formula & space group & theory & result \\
\hline
HfRh3 & Pm-3m & MACE-MPA-0 (machine-learned potential) & unit cell volume (Z = 1) 61.86 Å³ \\
Sm23Mg4Pt7 & P6_3mc & DFT (r2SCAN) & unit cell volume 1950 Å³; number of atoms in the cell 68 \\
RbSb2O4(PO4) & C2/c & DFT (r2SCAN) & cell volume (Z = 8) 1343 Å³ \\
Bi2TeSe & R-3m & PET-OMat-S (machine-learned potential) & cell volume (hexagonal axes) 365.6 Å³; number of formula units Z 3 \\